Simulation summary

When CaNi5As3 (Cmcm) is calculated with r²SCAN, the colour CIELAB (L*) is 78, the colour CIELAB (a*) is 1, the colour CIELAB (b*) is 10 and the colour CIELAB (C*) is 10.
When α-strontium carbodiimide is calculated with r²SCAN, the bulk modulus is 57 GPa.
When PaTlS3 (R-3) is calculated with r2SCAN+rVV10, the bulk modulus is 30 GPa.
When In2SrAs2 (P6_3/mmc) is calculated with PBEsol, the formation energy is -0.61 eV per atom.
We ran r²SCAN on Ba4Hf3TiO12 (Amm2) and found that its elastic constant (C44) is 103 GPa, its elastic constant (C55) is 101 GPa and its elastic constant (C66) is 102 GPa.
When rhodplumsite (Pb2Rh3S2) is calculated with r²SCAN, the volume is 19.1 Å³ per atom.
When the (111) surface of Sr3Rh8B6 (Fmmm) (ending in half a plane of Rh over Sr and, on the other side, ending in half a plane of Rh over B and Sr) is calculated with r²SCAN, the mean surface energy is 1.70 J/m² and the mean tensile surface stress averaged over directions is 1.6 N/m.
We ran HSE06 on the (010) FeCs5O4 surface (P2_1/c) (top layer Cs, then Cs and Cs, from the bulk band edges) (remark: The ionisation energy lies outside the usual range, so it may be wrong) and found that its surface electron affinity is -0.76 eV.
When InAu2 (Cmc2_1) is calculated with r²SCAN, the density of states within about 0.2 eV of the Fermi level is 0.252 states/eV per atom, the Drude plasma energy (mean over directions) is 6.816 eV and the resistivity times mean free path, ρλ (mean over directions) is 12.93 10⁻¹⁶ Ω m².
When largely disordered Y3Ta on amorphous HfO2 with 4.5 O/nm² between them is calculated with r²SCAN (remark: a learned potential made the glass; this method failed its lab check), the effective work function is 3.345 eV.
When Cd2BeS2Se (I-4m2) is calculated with PBEsol, the volume is 21.8 Å³ per atom.
When a random substitutional alloy of CuBS0.5Se1.5 (I-42d) is calculated with r²SCAN, the mixing energy is 9.6 meV/atom, the interaction parameter is 0.103 eV per shared site, the density is 5.37 g/cm³ and the volume above Vegard's law is 0.0 %.
We ran r2SCAN + SOC on CsGeH3 (Pnma) and found that its valence spin splitting is 0.00 meV, its valence spin splitting coefficient α is 0.00 eV Å, its conduction spin splitting is 0.00 meV and its conduction spin splitting coefficient α is 0.00 eV Å.
We ran HSE06 on the (100) surface of Rb3Tm2Cu4Br13 (Pn-3) (ending in Rb3Br4 (out of Rb3Br5) over 2 Cu, from the bulk band edges) (remark: 4f levels left out) and found that its surface electron affinity is 1.92 eV.
When AuAg5Pd6 (C2/m) is calculated with r²SCAN, the resistivity times mean free path along worst axis is 14.5 ×10⁻¹⁶ Ω m².
When Sc4AsTe3 (Cmmm) is calculated with PBEsol + SOC, the highest phonon energy is 32 meV.
We ran r²SCAN on CaBe2Ge2-type Ni2NdAs2 and found that its permittivity at 633 nm (ε1) is 2.6 and its permittivity at 633 nm (ε2) is 17.
We ran r²SCAN on SnZrMg6 (Amm2) and found that its states at the Fermi level per eV per atom of its element (Zr 4d) is 1.25, its states at the Fermi level per eV per atom of its element (Sn 5s) is 0.039 and its states at the Fermi level per eV per atom of its element (Sn 5p) is 0.27.
We ran r²SCAN on Hf6C3N (C2) and found that its density of states within about 0.2 eV of the Fermi level is 0.376 states/eV per atom.
When SnSr2Se3F2 (Pnma) (at 300 kelvin) is calculated with r²SCAN, the median free path (heat carriers) is 12 nm, the median speed (heat carriers) is 1.9 km/s and the median lifetime (heat carriers) is 6.6 ps.
We ran r2SCAN+rVV10 with HSE06 band edges on the Li_Mg defect in ordered Mg0.75Hg0.25Se (Pmn2_1) (4b site (0.25, 0.33, 0.5)) (remark: further charges may be stable) and found that its unpaired electrons (charge 0) is 1 and its unpaired electrons (charge -1) is 0.00.
When CoMn2Ge (Imm2) is calculated with r²SCAN, the volume is 13.1 Å³ per atom.
We ran r2SCAN+rVV10 on SnSeS (C2/m) and found that its bulk over shear modulus is 1.64, its longitudinal sound speed is 3.40 km/s, its transverse sound speed is 1.97 km/s, its mean sound speed is 2.19 km/s, its Debye temperature is 223 K and its minimum lattice thermal conductivity is 0.48 W/(m K).
When Rh2MoMg (Cmmm) is calculated with r2SCAN+rVV10, the density of states within about 0.4 eV of the Fermi level is 0.621 states/eV per atom.
When Ta3SBr7 (Cm) (at 300 K) is calculated with r2SCAN+rVV10, the frequency below which heat is carried (50%) is 34 cm-1 and the frequency below which heat is carried (90%) is 70 cm-1.
When the MgO(001) (rock salt type)–Pb(001) interface is calculated with r2SCAN+rVV10 (remark: this method failed a lab check: a work of adhesion's change between two substrates), the work of separation is 0.37 J/m², the work of adhesion (at most twice the metal's surface energy) is 0.37 J/m² and the contact angle is 102 degrees. When Pb on MgO is measured, the work of adhesion is 0.57 J/m² ((100) face, solid metal particles, ultrahigh vacuum, adsorption calorimetry).
We ran r2SCAN + SOC on D024 Pt3Zr (remark: The undoped crystal's own electrons and holes change the coefficient by 10 μV/K or more up to 10²⁰ per cm³ at 300 K, up to 10²¹ at 600 K and up to 10²¹ at 900 K, and the second set's often at heavier doping and lower temperature too. Those values, of which some even have their sign reversed, hang on the overlap, and on giving electrons and holes the same relaxation time. HSE06 gives these bands no gap) and found that its undoped conductivity over relaxation time (a, 300 K) is 57 ×10¹⁸ per Ω m s, its undoped conductivity over relaxation time (a, 600 K) is 58 ×10¹⁸ per Ω m s, its undoped conductivity over relaxation time (a, 900 K) is 59 ×10¹⁸ per Ω m s, its undoped conductivity over relaxation time (c, 300 K) is 110 ×10¹⁸ per Ω m s, its undoped conductivity over relaxation time (c, 600 K) is 110 ×10¹⁸ per Ω m s and its undoped conductivity over relaxation time (c, 900 K) is 110 ×10¹⁸ per Ω m s.
We ran r²SCAN on CmCuZnP2 (P3m1) and found that its permittivity at 633 nm (ε1) is 14 and its permittivity at 633 nm (ε2) is 15.
We ran r²SCAN on Mg migration by the interstitial mechanism in HfZrO4 (ordered ferroelectric, charge +2) (remark: this method missed its lab check) and found that its migration barrier (along [1 0 0]) is 2.37 eV.
We ran a dielectric-dependent hybrid + SOC on β-Al0.75Ga1.25O3/β-In0.25Ga1.75O3, pseudomorphic on β-Ga2O3(010) (remark: this method failed a lab check: barrier for holes) and found that its hole barrier from the first layer into the second is 0.074 eV.
When Nb2WC3 (Amm2) is calculated with PBEsol, the formation energy is -0.20 eV per atom.
We ran HSE06 on the N_O-Ge_Ga complex in β-gallium sesquioxide (C2/m) and found that its binding energy (positive if they attract) (Ge_Ga(+1) + N_O(+1) → Ge_Ga–N_O(+2)) is -0.42 eV, its binding energy (positive if they attract) (Ge_Ga(+1) + N_O(0) → Ge_Ga–N_O(+1)) is 0.12 eV and its binding energy (positive if they attract) (Ge_Ga(+1) + N_O(-1) → Ge_Ga–N_O(0)) is 0.84 eV.